Q: What does DFT-r2SCAN give for La3Sn4Bi (space group I4/mcm)?
A: The plasma frequency is 2.29 eV, the vF,rms is 3.20 ×10⁵ m/s, the resistivity–mean free path product (ρλ) is 34.6 ×10⁻¹⁶ Ω m², the smallest principal plasma frequency is 2.05 eV, the largest principal plasma frequency is 2.39 eV and the best-axis ρλ is 31.4 ×10⁻¹⁶ Ω m².

Q: What does DFT-PBEsol give for Mg3ZnSeS2Te (space group C2, No. 5)?
A: The effective mass of electrons is 0.20 m_0.

Q: What does DFT-r2SCAN give for Al2SbAs (space group I-42d, No. 122)?
A: The powder SHG coefficient is 33.9 pm/V, the largest nonlinear optical coefficient d with fundamental and second harmonic polarised in the same direction is 46.4 pm/V and the Miller's delta is 0.058 pm/V.

Task: estimate the DFT-r2SCAN result for NaLi2Ba4AgB4S12 (space group P21, No. 4).
Answer: total magnetic moment per atom 0.0 Bohr magnetons per atom

Q: What does DFT-r2SCAN give for a self-localized hole in Ag3Cu3P2S8 (space group P1, No. 1) (remark: no self-trapped carrier was found)?
A: The polaron self-trapping energy is 0.00 eV.

Task: estimate the DFT-r2SCAN result for PdRhTe (space group P21/m, No. 11).
Answer: volume-normalized absorption cross section of a small nanosphere in water (400–700 nm) 17 μm²/μm³ and volume-normalized absorption cross section of a small nanosphere in water (700–1350 nm) 5.2 μm²/μm³

Task: estimate the r2SCAN+rVV10 result for Rb2K3AgBr6 (space group C2/m).
Answer: m*h (8° off [101]) 7.6 m_0 and m*h (7° off [10−1]) 17 m_0

Q: What does r2SCAN with HSE06 band edges give for the S_Se defect in BiIrSe (space group P213, No. 198) (in the growth limit that most favours this defect)?
A: The E_form (EF at midgap) is 0.09 eV.

Task: estimate the r2SCAN+U result for SrCuCoF6 (space group C2, No. 5).
Answer: incompressibility 69 GPa

Task: estimate the TASK result for Co3CdN (space group Pm-3m).
Answer: D(E) averaged from about 0.4 eV below to about 0.4 eV above EF 0.779 states/eV per atom, spin polarization near the Fermi level -75.51 % and maximum local spin moment 1.382 μB

Task: estimate the r2SCAN+U result for RbNp(SO4)2 (space group P21/c, No. 14).
Answer: site-projected magnetic moment of Np 3.55 μB

Task: estimate the r2SCAN+rVV10 result for the Sb3AsO6 (010) surface (space group P21, No. 4).
Answer: surface formation energy 0.2 J/m^2

Q: What does r2SCAN+SOC give for n-type conduction in δ-gallium selenide?
A: The 300 K Seebeck coefficient when doped to 1e+18 carriers per cubic centimeter is -470 uV/K, the 300 K Seebeck coefficient when doped to 1e+19 carriers per cubic centimeter is -291 uV/K, the 300 K Seebeck coefficient when doped to 1e+20 carriers per cubic centimeter is -144 uV/K and the 300 K Seebeck coefficient when doped to 1e+21 carriers per cubic centimeter is -49 uV/K.

Task: estimate the r2SCAN+U result for Sr4Cr3O10 (space group I4/mmm).
Answer: B/G 2.21, longitudinal sound velocity 6.82 km/s, shear-wave speed cs 3.63 km/s, average elastic wave velocity vm 4.05 km/s, Debye temperature 528 K and minimum lattice thermal conductivity 1.5 W/m-K

Task: estimate the r2SCAN with HSE06 band edges result for the V_O defect in CuInW2O8 (space group C2/c, No. 15) (8f position, fractional coordinates 0.13, 0.32, 0.1, synthesis conditions most favouring the defect) (remark: further charges may be stable).
Answer: E_form (EF at midgap) 2.96 eV

Q: What does rVV10 give for Ti3S3Se2Te (space group R3) (at 1 GPa)?
A: The lowest ω_opt(Γ) (< 0 if imaginary) is 97.33 cm-1.

Task: estimate the TASK result for Cu2InGaS4 (space group I-42m, No. 121) (1.5 GPa).
Answer: directionally averaged hole effective mass (harmonic mean) 0.535 m_0

Q: What does r2SCAN+rVV10 give for SF4 (space group Fdd2)?
A: The calculated band gap Eg is 5.2 eV.

Q: What does DFT-r2SCAN give for Cu5O4(PO4)2 (space group P21/c, No. 14)?
A: The ⟨V_Bader⟩(Cu) is 8.9 Å^3, the ⟨V_Bader⟩(P) is 2.8 Å^3 and the ⟨V_Bader⟩(O) is 12.7 Å^3.

Q: What does r2SCAN+U give for Cs3Ca2PuO6 (space group C2/m, No. 12)?
A: The energy above the ground-state hull is 22 meV per atom and the density ρ is 6.08 g/cm^3.

Q: What does vdW-DF-cx give for CeNiC2 (space group Amm2, No. 38)?
A: The C33 is 254 GPa, the C44 is 112 GPa and the C66 is 66.3 GPa.

Q: What does DFT-r2SCAN give for Y5Pd4In (space group P4/mmm, No. 123) (remark: metallic, and in good metals electrons carry most of the heat)?
A: The B/G is 2.71, the longitudinal sound velocity is 4.23 km/s, the shear-wave speed cs is 2.11 km/s, the average elastic wave velocity vm is 2.36 km/s, the Debye temperature is 250 K and the minimum lattice thermal conductivity is 0.59 W/m-K.

Task: estimate the r2SCAN and r2SCAN+rVV10 result for In2Te2Se (space group Cc, No. 9).
Answer: refractive index for light polarized along the b axis 2.804, refractive index for light polarized at θ = 44° from z and φ = 0° from x 2.835 and refractive index for light polarized at θ = 46° from z and φ = 180° from x 2.888

Q: What does DFT (LDA) give for FeB-type hafnium monoboride (space group Pnma, No. 62)?
A: The density ρ is 12.70 g/cm^3, the energy relative to the most stable decomposition products is 49 meV per atom and the total DOS at the Fermi energy is 0.48 per eV per atom.
When it is measured, the density is 12.19 g/cm³ (orthorhombic).